DFT results

* manganese mononitride [F-43m]: PBEsol+DMFT at 600 K, paramagnetic DMFT local moment μ_loc (instantaneous) 3.45 Bohr magnetons, DMFT persistent local moment 3.09 Bohr magnetons, charge gap of the paramagnetic DMFT solution 0.0 eV